Computed values

Compound	Symmetry	Theory	ε2^inter(3 eV)	ε2^inter(5 eV)
AuNb2S6	C2/m	r²SCAN+rVV10	10	15